DFT results

## orthorhombic AuCuSi (Fmmm)
DFT (r2SCAN) results
spectral extent of optical hyperbolicity: 0.00 eV
mean imaginary dielectric constant ε₂ due to interband transitions at wavelengths of 800 to 2500 nm: 25

## tetragonal VInI2F (P4/mmm)
r²SCAN+U+rVV10 results
V-site μ_spin magnitude (incl. SOC): 2.19 μ_B

## Ca3Cu3Ga8 (Immm)
DFT (r2SCAN) results
Cu–Ga nearest-neighbor distance: 2.53 Å
Ca–Cu nearest-neighbor distance: 3.05 Å
Ca–Ga nearest-neighbor distance: 3.06 Å

## rhombohedral Ni3Fe2SbP6O24 (R3)
hybrid DFT (HSE06) results
calculated single-spin-channel band gap: 2.79 eV

## trigonal CrBaIO6 (P312)
r²SCAN shifted to the HSE06 gap results
real part of the refractive index at 589 nm with the electric field perpendicular to c: 1.93
c-axis refractive index at 589 nm: 1.82

## triclinic Rh9NiMo2 (P-1)
DFT (r2SCAN) results
Fermi-level density of states: 1.04 per eV per atom

## MoRu7 (P-6m2), (0001) surface
the study of adsorption in the RPA (on RPBE's orbitals and structures) results
RPA energy of CO bound to a single surface atom minus that at its lowest-energy other site: -0.09 eV

## tetragonal In6Co (P4/mmm), substitutional Pb impurity at the In site (Pb_In) (site 2 of 3), 1 out of 24
hybrid DFT (HSE06) results
N(E) within ~0.4 eV of EF: 0.510 states/eV per atom

## Ni(111) on NaCl(001) (rock salt structure)
r²SCAN+rVV10 results
separation between the metal and substrate slabs: 2.69 Å

## Zr5Si3 deposited on silicon (111), with Ca segregation
DFT (r2SCAN) results
interfacial energy σ: 0.76 J/m²

## monoclinic C9H7AgN2 (P21), substitutional S impurity at the N site (S_N), 2a position with (x, y, z) = (0.02, 0.51, 0.29)
r²SCAN+rVV10 with HSE06 band edges results
number of unpaired electrons in the +1 charge state: 0.00
number of unpaired electrons in the 0 charge state: 1
number of unpaired electrons in the -1 charge state: 0.00

## Zn2WO4 (C2/c)
r²SCAN+U results
mean Bader basin volume V_Bader of Zn: 16.0 Å3
mean Bader basin volume V_Bader of W: 9.2 Å3
mean Bader basin volume V_Bader of O: 13.1 Å3